DFT results

BaAl2Te4 (space group P4/nbm) by PBEsol → volume of the unit cell 474.8 Å³, number of formula units Z 2
orpiment (As2S3) (space group P21/c) by r²SCAN+rVV10 → volume of the unit cell (20 atoms) 475.4 Å³, volume per atom 23.77 Å³
RbHgRu2O8 (space group C2/m) by r2SCAN → volume of the conventional unit cell (Z = 2) 390.7 Å³
Ag3SO4F (space group P-43m) by MS-B86bl → unit cell volume (9 atoms) 132.5 Å³